DFT-LDA predicts that GeSi5 (P3m1, trigonal) has a unit-cell volume (6 atoms) of 120.9 Å³. PET-OMAD-S (machine-learned potential) predicts that Hf4CN3 (Cmmm, orthorhombic) has a unit-cell volume of 185.3 Å³ and a number of atoms in the cell of 16. HSE06 hybrid DFT predicts that MoAu6Al (P4/mmm) (remark: not the ground state) has a unit-cell volume (8 atoms) of 139.0 Å³ and a volume per atom of 17.37 Å³. DFT (PBEsol) predicts that L12 Pt3Sn (Pm-3m) has a unit-cell volume (Z = 1) of 64.30 Å³ and a volume per atom of 16.07 Å³. PET-OMat-S (machine-learned potential) predicts that MgZn3S2Se2 (Amm2) has a unit-cell volume of 362.0 Å³, a number of formula units Z of 2 and a volume per atom of 22.63 Å³. B3LYP gives CZSiS (Pmn21, orthorhombic) a unit-cell volume of 307.0 Å³, a number of formula units Z of 2 and a volume per atom of 19.19 Å³. r2SCAN meta-GGA gives AlPOS3 (P1, triclinic) a unit-cell volume of 125.9 Å³ and a number of atoms in the cell of 6. HISS gives Ti2Co (I4/mmm) a unit-cell volume of 88.99 Å³ and a number of formula units Z of 2. PBE+U predicts that the thallium chromium oxide Tl5CrO4 (Pmmn, orthorhombic) has a unit-cell volume (Z = 2) of 518.4 Å³ and a volume per atom of 25.92 Å³. revPBE predicts that double perovskite TaAlCa2O6 has a unit-cell volume of 231.6 Å³ and a number of atoms in the cell of 20. PET-OMAD-S (machine-learned potential) gives Ti2N2O (Cmc21, orthorhombic) a unit-cell volume (Z = 4) of 324.8 Å³. r2SCAN meta-GGA gives CaPd2Ge2 (I4/mmm) a unit-cell volume of 187.6 Å³, a number of formula units Z of 2 and a volume per atom of 18.76 Å³. r2SCAN meta-GGA predicts that CsRb3Zn2H8 (P-3m1) has a unit-cell volume of 300.6 Å³ and a number of formula units Z of 1. DFT (PBEsol) gives the cadmium tin telluride CdSn5Te6 (C2/m, monoclinic) a unit-cell volume (24 atoms) of 729.5 Å³. rev-vdW-DF2 gives NaCl-type thulium monoarsenide a unit-cell volume of 185.2 Å³, a number of formula units Z of 4 and a volume per atom of 23.15 Å³. r2SCAN meta-GGA gives ScNb2O6 (P21/c) a unit-cell volume (Z = 2) of 213.8 Å³. r2SCAN meta-GGA gives the potassium manganese sulfide KMnS2 (I-42d, tetragonal) a unit-cell volume (Z = 4) of 382.2 Å³. r2SCAN+U gives the manganese vanadium fluoride MnVF5 (C2/c, monoclinic) a unit-cell volume (Z = 4) of 371.6 Å³. r2SCAN meta-GGA gives NbWMn6 (P4/mmm) a unit-cell volume of 118.1 Å³ and a number of formula units Z of 1. r2SCAN meta-GGA predicts that lanthanum hexaboride (Pm-3m, cubic) has a unit-cell volume (7 atoms) of 71.59 Å³. PBE+U predicts that the europium yttrium platinum germanide EuY2Pt3Ge3 (Imm2, orthorhombic) has a unit-cell volume of 729.7 Å³ and a number of atoms in the cell of 36. DFT (PBEsol) gives Gd2B3C2 (Cmmm, orthorhombic) a unit-cell volume of 169.2 Å³ and a number of formula units Z of 2. r2SCAN meta-GGA predicts that Os (Fm-3m) has a unit-cell volume of 56.28 Å³ and a number of atoms in the cell of 4. r2SCAN meta-GGA predicts that Ca3Y5 intermetallic (P4/mmm, tetragonal) has a unit-cell volume (Z = 1) of 294.8 Å³ and a volume per atom of 36.85 Å³.